First-principles data

According to r²SCAN, Sr2ScAlO5 [Ima2] has a phonon frequency ω of the mode with the highest Raman intensity of 87 cm-1, an area % of the strongest Raman peak of 23, a Raman efficiency (strongest line) of 16 ×10⁻⁹ per cm per sr, a total Raman scattering efficiency of 69 ×10⁻⁹ per cm per sr and a ⟨ε∞⟩ of 3.50.
According to r²SCAN, Pr2Be2GeO7 [P-421m] has a phonon frequency ω of the mode with the highest Raman intensity of 813 cm-1, an area % of the strongest Raman peak of 31, a Raman efficiency (strongest line) of 66 ×10⁻⁹ per cm per sr, a total Raman scattering efficiency of 210 ×10⁻⁹ per cm per sr and a ⟨ε∞⟩ of 3.63.
According to r²SCAN+rVV10 and r²SCAN, molybdenite (molybdenum disulphide) [P63/mmc] has a phonon frequency ω of the mode with the highest Raman intensity of 385 cm-1, an area % of the strongest Raman peak of 51, a Raman efficiency (strongest line) of 2000 ×10⁻⁹ per cm per sr, a total Raman scattering efficiency of 4000 ×10⁻⁹ per cm per sr and a ⟨ε∞⟩ of 11.70. Experimentally, it has an electronic permittivity of 6.25 (2H, along c, infrared reflectivity).
According to r²SCAN, UAl2 [Fd-3m] has a phonon frequency ω of the mode with the highest Raman intensity of 59 cm-1.
At the r²SCAN+rVV10 and r²SCAN level, BiCuO2 [P21/m] shows a phonon frequency ω of the mode with the highest Raman intensity of 139 cm-1, an area % of the strongest Raman peak of 33, a Raman efficiency (strongest line) of 2800 ×10⁻⁹ per cm per sr, a total Raman scattering efficiency of 8500 ×10⁻⁹ per cm per sr and a ⟨ε∞⟩ of 6.65.
At the r²SCAN level, Sr2BN2Cl [Pnma] shows a phonon frequency ω of the mode with the highest Raman intensity of 302 cm-1, an area % of the strongest Raman peak of 32, a Raman efficiency (strongest line) of 100 ×10⁻⁹ per cm per sr, a total Raman scattering efficiency of 320 ×10⁻⁹ per cm per sr and a ⟨ε∞⟩ of 3.36.
According to r²SCAN, Ca2MgWN4 [Pmn21] has a phonon frequency ω of the mode with the highest Raman intensity of 905 cm-1, an area % of the strongest Raman peak of 16, a Raman efficiency (strongest line) of 110 ×10⁻⁹ per cm per sr, a total Raman scattering efficiency of 690 ×10⁻⁹ per cm per sr and a ⟨ε∞⟩ of 4.68.
At the r²SCAN level, Zn2SeS [P3m1] shows a phonon frequency ω of the mode with the highest Raman intensity of 187 cm-1, an area % of the strongest Raman peak of 54, a Raman efficiency (strongest line) of 39 ×10⁻⁹ per cm per sr, a total Raman scattering efficiency of 72 ×10⁻⁹ per cm per sr and a ⟨ε∞⟩ of 5.84.
According to r²SCAN, SrMg2Al2N4 [Cm] has a phonon frequency ω of the mode with the highest Raman intensity of 507 cm-1, an area % of the strongest Raman peak of 26, a Raman efficiency (strongest line) of 110 ×10⁻⁹ per cm per sr, a total Raman scattering efficiency of 430 ×10⁻⁹ per cm per sr and a ⟨ε∞⟩ of 4.82.